crystal & case & functional & remark & result \\
\hline
Ga_Si substitutional impurity at the NiSi(100)∥Si(111) interface & sheet concentration of 1.3×10¹⁴ atoms/cm² & HSE & the contact is strongly strained; the reference site may not be converged; an idealized interface; the same calculation in r2SCAN failed its lab check & segregation energy (from the interior of Si) -1.18 eV; segregation energy (from the interior of NiSi) -0.36 eV; partition energy (inside NiSi less inside Si) -0.82 eV \\
Si→Ga substitution at the Pt2Si(001)/Si(001) junction interface & sheet concentration of 1.69×10¹⁴ atoms/cm² & r²SCAN & another sort of site lies lower; the contact is strongly strained; an idealized interface; this method failed its lab check & segregation energy (from the interior of Si) -0.67 eV; segregation energy (from the interior of Pt2Si) -0.56 eV; partition energy (inside Pt2Si less inside Si) -0.11 eV \\
silicon impurity on the gallium site at the ErAs(001)-on-GaAs(001) interface, arsenic-terminated & sheet concentration of 1.56×10¹⁴ atoms/cm² & HSE & a nearly equal site gives another shift; the reference site may not be converged; a lone dopant may differ; an idealized interface; the same calculation in r2SCAN failed its lab check on Si and Ge & segregation energy (from the interior of GaAs) -1.10 eV \\